DFT results

* SrC2 (strontium dicarbide) (space group No. 12): HSE06+BSE binding energy of the lowest direct exciton 0.880 eV, refractive index at 589 nm with excitons 1.978
* magnesium niobium oxide Mg3Nb2O8 (space group No. 166), using the Mg3V2O8 cell parameters: HSE06+BSE binding energy of the lowest direct exciton 1.772 eV, energy of the lowest bright exciton 4.680 eV, refractive index at 589 nm with excitons 1.956